Ca8Bi5P in I-4 / r²SCAN+rVV10 / energy above the convex hull 35 meV/atom / cohesive energy 3.49 eV/atom / N(E$_F$) 0.60 per eV per atom / unrenormalized Sommerfeld coefficient γ$_0$ 19.9 mJ/(mol K²) / crystallographic density D$_x$ 5.50 g cm⁻³ / formation energy with SOC -1.071 eV/atom
Ru2Co3 in Immm / PBEsol+DMFT / γ$_{el}$ 52.05 mJ/(mol K²)
Co3Ni in Pm-3m / PBEsol+DMFT / γ$_{el}$ 83.04 mJ/(mol K²)
TaNbV$_2$C$_3$ in R3m, No. 160 / PBEsol+DMFT / γ$_{el}$ 9.023 mJ/(mol K²)
Fe$_4$PdPtB$_4$ in P4/m, No. 83 / PBEsol+DMFT / γ$_{el}$ 123.1 mJ/(mol K²)
τ-V$_2$Co$_{21}$B$_6$ / r²SCAN / 300 K volume 9.72 A^3/atom / density at 300 K 8.28 g cm⁻³ / B$_{static}$ 239 GPa / incompressibility at 0 K 232 GPa / incompressibility at 300 K 228 GPa / Cp at 300 K 635 J/(mol K)
Y3Cu2Sn4 in C2/m / r²SCAN / energy above the convex hull 92 meV/atom / cohesive energy 4.26 eV/atom / N(E$_F$) 0.39 per eV per atom / unrenormalized Sommerfeld coefficient γ$_0$ 8.19 mJ/(mol K²) / crystallographic density D$_x$ 6.76 g cm⁻³ / formation energy with SOC -0.576 eV/atom
SrRuS3 in Pnma / PBEsol+DMFT / γ$_{el}$ 19.920 mJ/(mol K²)